Q: What does r2SCAN meta-GGA give for InS2Sc (R-3m)?
A: The Sc 3d electron count per atom (filled states) is 1.6, the In 5s electron count per atom (filled states) is 1.8, the barycentre of the filled part of the In 5s band referenced to the valence band edge Ev is -3.70 eV, the In 5p electron count per atom (filled states) is 1.0, the S 3p electron count per atom (filled states) is 4.8 and the barycentre of the filled part of the S 3p band referenced to the valence band edge Ev is -3.44 eV.

Task: estimate the r2SCAN meta-GGA result for Cu2FeGeS4 (Pmn21).
Answer: Ge 4p electron count per atom (filled states) 2.2, S 3p electron count per atom (filled states) 4.8 and barycentre of the filled part of the S 3p band referenced to the valence band edge Ev -4.25 eV

Task: estimate the r2SCAN meta-GGA result for Au3HfSc2 (Cmmm).
Answer: Sc 3d electron count per atom (filled states) 1.8, DOS-weighted average of E − EF over occupied Sc 3d states -2.45 eV, Hf 5d electron count per atom (filled states) 3.1, DOS-weighted average of E − EF over occupied Hf 5d states -2.88 eV, Au 5d electron count per atom (filled states) 9.5 and DOS-weighted average of E − EF over occupied Au 5d states -5.37 eV

Q: What does r2SCAN+rVV10 give for AgBa2P3 (Fmmm)?
A: The Ba 5p electron count per atom (filled states) is 6.0, the DOS-weighted average of E − EF over occupied Ba 5p states is -13.30 eV, the Ag 4d electron count per atom (filled states) is 9.7, the DOS-weighted average of E − EF over occupied Ag 4d states is -5.27 eV, the P 3p electron count per atom (filled states) is 4.2 and the DOS-weighted average of E − EF over occupied P 3p states is -2.53 eV.

Task: estimate the r2SCAN meta-GGA result for Ag2PdPt (P63/mmc).
Answer: Pd 4d electron count per atom (filled states) 9.4, DOS-weighted average of E − EF over occupied Pd 4d states -2.19 eV, Pt 5d electron count per atom (filled states) 9.1, DOS-weighted average of E − EF over occupied Pt 5d states -2.78 eV, Ag 4d electron count per atom (filled states) 9.9 and DOS-weighted average of E − EF over occupied Ag 4d states -4.45 eV

Task: estimate the r2SCAN meta-GGA result for LaO3Pt (C2/m).
Answer: La 5d electron count per atom (filled states) 1.1, barycentre of the filled part of the La 5d band referenced to the valence band edge Ev -3.95 eV, La 4f electron count per atom (filled states) 0.2, barycentre of the filled part of the La 4f band referenced to the valence band edge Ev -3.05 eV, Pt 5d electron count per atom (filled states) 7.9 and barycentre of the filled part of the Pt 5d band referenced to the valence band edge Ev -3.47 eV

Task: estimate the r2SCAN meta-GGA result for Ba3Sr6Zn (P-3m1).
Answer: Ba 5p electron count per atom (filled states) 6.0, DOS-weighted average of E − EF over occupied Ba 5p states -14.66 eV, Zn 3d electron count per atom (filled states) 10 and DOS-weighted average of E − EF over occupied Zn 3d states -7.38 eV

Q: What does r2SCAN meta-GGA give for RhZn5 (Immm)?
A: The Rh 4d electron count per atom (filled states) is 8.8, the DOS-weighted average of E − EF over occupied Rh 4d states is -2.57 eV, the Zn 3d electron count per atom (filled states) is 10 and the DOS-weighted average of E − EF over occupied Zn 3d states is -7.88 eV.

Task: estimate the r2SCAN meta-GGA result for B2Na2Se7 (C2/c).
Answer: B 2p electron count per atom (filled states) 2.4, Se 4p electron count per atom (filled states) 4.3 and barycentre of the filled part of the Se 4p band referenced to the valence band edge Ev -2.66 eV

Q: What does r2SCAN+rVV10 give for Br4NaSb (C2/c)?
A: The Sb 5s electron count per atom (filled states) is 1.9, the barycentre of the filled part of the Sb 5s band referenced to the valence band edge Ev is -7.45 eV, the Sb 5p electron count per atom (filled states) is 2.2, the Br 4p electron count per atom (filled states) is 5.4 and the barycentre of the filled part of the Br 4p band referenced to the valence band edge Ev is -1.88 eV.

Q: What does r2SCAN meta-GGA give for BaCd2O8P2 (R-3)?
A: The O 2p electron count per atom (filled states) is 5.1 and the barycentre of the filled part of the O 2p band referenced to the valence band edge Ev is -2.63 eV.

Task: estimate the r2SCAN meta-GGA result for ScPtBi (F-43m).
Answer: Bi 6p electron count per atom (filled states) 3.7 and DOS-weighted average of E − EF over occupied Bi 6p states -3.69 eV